First-principles data

Crystal, Symmetry, Case, Theory, Calculated smallest valence-to-conduction band gap at the same k-point [eV]
In2AlNAs2, P3m1, "(11-20) surface, 3.9 Å film", DFT-r2SCAN, 1.955